Simulation summary

1. tetragonal Co5Ir4 (I4/mmm): DFT-r2SCAN distance to the convex hull 75 meV per atom, cohesion energy 5.72 eV atom⁻¹, N(EF) 1.08 per eV per atom, Sommerfeld constant without mass enhancement 22.86 mJ/(mol K²), density ρ 15.74 g/cm^3, formation energy with SOC 0.065 eV atom⁻¹
2. monoclinic Hf5ZrN6 (C2/m): DFT-r2SCAN distance to the convex hull 41 meV per atom, cohesion energy 7.41 eV atom⁻¹, N(EF) 0.29 per eV per atom, Sommerfeld constant without mass enhancement 8.3 mJ/(mol K²), density ρ 12.66 g/cm^3, formation energy with SOC -1.889 eV atom⁻¹
3. tetragonal Mg2Rh2Ga (P4/mbm): DFT-r2SCAN distance to the convex hull 5 meV per atom, cohesion energy 4.05 eV atom⁻¹, N(EF) 0.24 per eV per atom, Sommerfeld constant without mass enhancement 2.80 mJ/(mol K²), density ρ 6.58 g/cm^3
4. monoclinic Sc3S4 (C2/m): DFT-r2SCAN distance to the convex hull 0.0 meV per atom, cohesion energy 5.63 eV atom⁻¹, N(EF) 0.30 per eV per atom, Sommerfeld constant without mass enhancement 5.04 mJ/(mol K²), density ρ 3.10 g/cm^3
5. monoclinic ZnGe2As3 (Cc): DFT-r2SCAN distance to the convex hull 123 meV per atom, cohesion energy 3.02 eV atom⁻¹, N(EF) 0.33 per eV per atom, Sommerfeld constant without mass enhancement 4.62 mJ/(mol K²), density ρ 5.13 g/cm^3
6. tetragonal Nb6VMo (I4/mmm): DFT-r2SCAN distance to the convex hull 28 meV per atom, cohesion energy 6.13 eV atom⁻¹, N(EF) 1.11 per eV per atom, Sommerfeld constant without mass enhancement 20.96 mJ/(mol K²), density ρ 8.49 g/cm^3
7. hexagonal Zr5Sb3P (P6_3/mcm): DFT-r2SCAN distance to the convex hull 19 meV per atom, cohesion energy 5.40 eV atom⁻¹, N(EF) 0.66 per eV per atom, Sommerfeld constant without mass enhancement 13.95 mJ/(mol K²), density ρ 7.49 g/cm^3, formation energy with SOC -1.010 eV atom⁻¹
8. orthorhombic copper monoselenide (CuSe): r2SCAN+rVV10 distance to the convex hull 75 meV per atom, cohesion energy 3.53 eV atom⁻¹, N(EF) 0.42 per eV per atom, Sommerfeld constant without mass enhancement 1.98 mJ/(mol K²), density ρ 6.04 g/cm^3 [measured: CuSe (P63/mmc): cohesive energy 603 kJ/mol (heats of formation); CuSe (klockmannite, P63/mmc): density 6.122 g/cm³ (298 K, X-ray density)]
9. tetragonal Y4Ru3Rh (P4/mmm): DFT-r2SCAN distance to the convex hull 20 meV per atom, cohesion energy 5.55 eV atom⁻¹, N(EF) 0.53 per eV per atom, Sommerfeld constant without mass enhancement 10.00 mJ/(mol K²), density ρ 8.08 g/cm^3
10. rhombohedral HgMnTe2 (R3m): r2SCAN+rVV10 distance to the convex hull 103 meV per atom, cohesion energy 2.56 eV atom⁻¹, N(EF) 0.40 per eV per atom, Sommerfeld constant without mass enhancement 3.76 mJ/(mol K²), density ρ 7.87 g/cm^3, formation energy with SOC -0.249 eV atom⁻¹
11. HfZrMnRh (P4mm): DFT-r2SCAN distance to the convex hull 50 meV per atom, cohesion energy 5.67 eV atom⁻¹, N(EF) 0.21 per eV per atom, Sommerfeld constant without mass enhancement 2.00 mJ/(mol K²), density ρ 10.75 g/cm^3, formation energy with SOC -0.492 eV atom⁻¹
12. monoclinic Co3PtTe8 (C2/m): r2SCAN+rVV10 distance to the convex hull 19 meV per atom, cohesion energy 3.66 eV atom⁻¹, N(EF) 0.40 per eV per atom, Sommerfeld constant without mass enhancement 11.3 mJ/(mol K²), density ρ 8.32 g/cm^3, formation energy with SOC -0.233 eV atom⁻¹